At the r2SCAN level, MnAu intermetallic [P4/mmm] shows a magnetic moment of 0.00 μB/formula unit.
According to r2SCAN+U, CuFeGa4O8 [I-4m2] (remark: the magnetic order is undecided) has a total magnetic moment of 5.00 μB/formula unit.
According to r2SCAN+rVV10, Bi2WO7 [Cc] has a net magnetic moment of 0.00 μB per formula unit.
According to vdW-DF-cx, layered lithium chromium oxide (remark: other calculations of this phase find no net moment) has a total magnetic moment per formula unit of 3.0 μB.
At the HSE06 level, sodium lutetium titanium oxide (NaLuTi2O6) [R3] shows a magnetic moment of 0.00 μB/formula unit.
According to r2SCAN, Be2Nd2SiO7 [P-421m] (remark: other calculations of this phase find no net moment) has a total magnetic moment per formula unit of 6.0 μB.
At the r2SCAN level, Zn2Si2AsP3 [C2] shows a magnetic moment of 0.00 μB/formula unit.
According to r2SCAN+U, lanthanum europium copper oxide (LaEuCuO4) [I4mm] has a magnetic moment of 0.00 μB/formula unit.
At the r2SCAN level, Ca6N3H2Br [P-3m1] shows a total spin moment of 0.00 μB/formula unit.
According to r2SCAN, AcSi3 [P63/mmc] has a total magnetic moment of 0.00 μB per formula unit.
According to r2SCAN+rVV10, AlFe2B2 MAB phase has a magnetic moment of 2.93 μB/formula unit.
At the r2SCAN level, PrAg2In intermetallic [Fm-3m] (remark: 4f moments left out) shows a magnetic moment of 0.00 μB per formula unit.
According to r2SCAN, Hf4NiIr intermetallic [I422] has a magnetic moment per formula unit of 0.46 μB.
At the r2SCAN+rVV10 level, potassium indium aluminum telluride (K2InAlTe4) [I-42m] shows a magnetic moment of 0.00 μB/formula unit.
According to r2SCAN, Na3ZnO(PO4) [Pna21] has a magnetic moment of 0.00 μB/formula unit.
According to r2SCAN, VCdCaO3Te [P4/nmm] (remark: the magnetic order is undecided) has a magnetic moment per formula unit of 0.00 μB.
According to r2SCAN+rVV10, CdBiS2Cl [Pnma] has a magnetic moment of 0.00 μB per formula unit.
According to r2SCAN, NiCa2O3Br [P4/nmm] has a total spin moment of 1.00 μB per formula unit.
According to r2SCAN, titanium tin oxide (TiSn2O6) [P42/mnm] has a magnetic moment per formula unit of 0.00 μB.
At the r2SCAN+rVV10 level, Cs2CdO2 [I4/mmm] shows a net moment per formula unit of 0.00 μB.
At the r2SCAN level, AgBe71 intermetallic [P-62m] shows a net moment per formula unit of 0.00 μB.
At the r2SCAN level, cesium platinum oxide (Cs3PtO4) [I4/mmm] shows a magnetic moment of 0.00 μB/formula unit.
At the r2SCAN level, tantalum manganese gallium carbide (Ta3MnGa2C2) [P3m1] shows a net moment of 3.0 μB/formula unit.
According to r2SCAN, double perovskite CaBa2TeO6 has a net moment of 0.00 μB/formula unit.
According to PBEsol, CuOF [C2/m] (remark: another spin order may be lower) has a net magnetisation of 0.81 μB per formula unit.
At the r2SCAN+rVV10 level, C30H16CuN6O2 [P-1] shows a magnetic moment of 1.00 μB/formula unit.
According to r2SCAN+rVV10, YbAg3Cl6 [P-1] has a total magnetic moment per formula unit of 0.00 μB.
At the r2SCANh level, MoV7Ta7PoO40 [Cm] shows a total spin moment of 0.00 μB per formula unit.
According to BEEF-vdW, cobalt nickel tin silicide (Co2Ni2SnSi) [Pmc21] (remark: another spin order may be lower) has a magnetic moment of 0.95 μB/formula unit.
According to r2SCAN, CsCl-type magnesium oxide has a magnetic moment per formula unit of 0.00 μB.
According to r2SCAN, yttrium scandium oxide (YSc7O8) [Fm-3m] has a total magnetic moment per formula unit of 0.00 μB.
According to PBEsol, erbium scandium oxide (ErSc3O6) [Cc] (remark: 4f moments left out) has a net magnetisation of 0.00 μB per formula unit.